Simulation summary

1. NdAu2Al2 (space group P4/nmm): r2SCAN elastic shear modulus 43 GPa, Young's modulus of elasticity 115 GPa
2. PbCl2-type barium bromide chloride (space group Pnma, no. 62): r²SCAN+rVV10 EFG V$_{zz}$ (Ba) -4.27 ×10²¹ V/m², η$_Q$(Ba) 0.87, magnitude of the Ba quadrupole coupling constant 24.4 MHz, Ba NQR frequency ν$_{NQR}$ (highest line) 13.6 MHz, EFG V$_{zz}$ (Br) -4.52 ×10²¹ V/m², η$_Q$(Br) 0.11
3. intermetallic TaW$_3$Mo$_4$ (space group Pmmm, no. 47), +0.75% biaxial strain in the (100) plane: EAM (force field) lowest zone-center optical phonon frequency (negative if imaginary) 92.92 cm^-1
4. a-Ge–Sb–Se–S (23 at.% Ge, 29 at.% Sb, 24 at.% Se and 24 at.% S): r²SCAN+rVV10 (remark: a learned potential made the glass) mean Born effective charge of germanium 2.24 e, mean Born effective charge of sulfur -2.18 e, mean Born effective charge of antimony 1.59 e, mean Born effective charge of selenium -1.87 e
5. Hf3As (space group C2/c): r2SCAN ħω_p (intraband, unscreened) 1.70 eV, unscreened plasma energy (minimum over polarisation directions) 1.21 eV, energy of the lowest plasmon mode 19.02 eV, absorptance averaged over the solar spectrum in the opaque limit 45 %, visible light transmission (VLT) through a 10 nm film 25 %, hyperbolic window width 0.00 eV
6. CoRh$_4$Zn$_2$Ge (cobalt rhodium zinc germanide) (space group P4/mmm, no. 123): r2SCAN EFG V$_{zz}$ (Co) -13.4 ×10²¹ V/m², η$_Q$(Co) 0.00, magnitude of the Co quadrupole coupling constant 136 MHz, Co NQR frequency ν$_{NQR}$ (highest line) 29.1 MHz, EFG V$_{zz}$ (Rh) 1.68 ×10²¹ V/m², η$_Q$(Rh) 0.01
7. Ag$_2$BaSiSe$_4$ (space group I$\bar{4}$2m, no. 121): r²SCAN+rVV10 and r²SCAN frequency of the strongest IR mode 413 cm^-1, integrated IR intensity (strongest peak) 697 km/mol, IR intensity summed over all modes 1614 km/mol, ω$_{LO}$,max 428 cm^-1
8. V12PtGa3 (space group Pmmm): r2SCAN elastic constant C$_{44}$ 65.6 GPa, elastic constant C$_{55}$ 59.1 GPa, elastic constant C$_{66}$ 63.2 GPa